Simulation summary

formula, symmetry, method, remark, spin Hall conductivity in r2SCAN with the spin along its own flow [ħ/e S/cm], spin Hall conductivity in r2SCAN [ħ/e S/cm]
tetragonal Ca3YPt4, #139, "r²SCAN, intrinsic part, bands filled at 300 K", -, 14, 401
rhombohedral Lu2Y, #166, "r²SCAN, intrinsic part, bands filled at 300 K", without its moments, 246, 185